DFT results

CsGaI4 [#82] was studied in DFT-HSE06, where its calculated band gap equals 3.62 eV.
In6IrO12 [#148] was studied in DFT-r2SCAN, where its largest atomic moment equals 1.14 μB, its magnetisation equals 0.00 T and its lead of parallel spins over the best other order equals -4 meV per magnetic atom.